Simulation summary

α-aluminium oxide in R-3c
functional: the RPA on formation and cohesion (on r2SCAN's orbitals)
RPA atomization energy per atom: 6.17 eV per atom
RPA-calculated E_form: -3.41 eV per atom
observed: cohesive energy = 3052 kJ/mol (α, 0 K, from formation enthalpies), formation enthalpy = -1675.7 kJ/mol (α)